| compound | symmetry | functional | magnetic moment [μB/formula unit] |
|---|---|---|---|
| Gd(OH)S | P2_1/m, no. 11 | r2SCAN | 0.00 |